First-principles data

Q: What does r2SCAN+rVV10 give for PuI2Cl in Immm?
A: The in-plane electron effective mass is 4.3 mₑ, the density of states effective mass for electrons is 10 mₑ, the effective density of states in the conduction band at 300 K is 8e+20 cm^-3, the energy offset of the next same-spin conduction band is 0.00 eV, the separation between the spin-up and spin-down conduction band minima is 1.69 eV and the effective mass (holes) is 11 mₑ.

Q: What does HSE06 give for AcZnSbO5 in C2/c?
A: The calculated smallest direct band-gap energy E_g,dir is 4.02 eV, the calculated fundamental gap including spin–orbit effects is 4.00 eV and the calculated E_g^dir (with SOC) is 4.00 eV.

Task: estimate the r2SCAN result for monoclinic Na5BiF8 in C2/m (remark: doubtful).
Answer: electron effective mass m* 1.20 mₑ

Task: estimate the r2SCAN+SOC result for holes in LaO(NO3) in Pcca.
Answer: thermoelectric power at 600 K and a carrier density of 1e+18 cm⁻³ 771 μV K⁻¹, thermoelectric power at 600 K and a carrier density of 1e+19 cm⁻³ 573 μV K⁻¹, thermoelectric power at 600 K and a carrier density of 1e+20 cm⁻³ 376 μV K⁻¹ and thermoelectric power at 600 K and a carrier density of 1e+21 cm⁻³ 186 μV K⁻¹

Task: estimate the r2SCAN+rVV10 with HSE06 band edges result for a zinc-site vacancy in cubic ordered Cd0.75Zn0.25Se in P-43m.
Answer: unpaired-spin count for q = +2 0.00, unpaired-spin count for q = -1 1 and unpaired-spin count for q = -2 0.00

Q: What does PBEsol give for hexagonal LiSrAs in P-6m2 (remark: without LO-TO splitting)?
A: The top zone-centre optical mode is 408 cm^-1.

Task: estimate the r2SCAN+rVV10 result for tetragonal BaMnS2 in P4/nmm.
Answer: separation of the two highest valence bands in the VBM spin channel 0.21 eV

Task: estimate the HSE06+D3(BJ) result for HfTi2S4Se2 in P-3m1.
Answer: lowest optical phonon frequency at Γ (imaginary shown as negative) 29.35 cm^-1